Simulation summary

## MoSe2/phosphorene bilayer
r2SCAN+rVV10 with HSE06 band edges results
conduction band offset Ec(top layer) − Ec(bottom layer): 0.00219 eV

## Mg10Mn2V3O15 (Cm, #8)
r2SCAN+U results
calculated direct band gap: 2.41 eV

## Y3MgSc3S8 (R-3m, #166)
r2SCAN results
electronic density of states at the Fermi level N(EF): 0.29 per eV per atom

## BaSm2PtO5 (P4/mbm, #127), Vac_Sm center, in the growth environment that most promotes this defect
r2SCAN with HSE06 band edges results
remark: further charges may be stable
formation energy (charge -2, Fermi level at VBM): 4.28 eV
formation energy (charge -3, Fermi level at VBM): 5.30 eV